{"formula": "cubic Y2O3", "sg": "Ia-3", "case": "Ca on Y's site, site 8a at 0 0 0", "xc": "hybrid DFT (HSE06)", "remark": "further charges may be stable", "zero-phonon line energy E_ZPL for capture of an electron by the defect with charge 0 [eV]": 5.03, "E_rel (e⁻ capture at q = 0) [eV]": 1.25, "mean energy of the phonons coupled to electron capture by a center of charge 0 [meV]": 47, "lower limit of the Huang-Rhys parameter for electron capture at q = 0": 26.3, "classical electron capture barrier for charge state 0 [eV]": 2.87, "luminescence peak if a centre of charge 0 captures an electron radiatively [eV]": 3.78}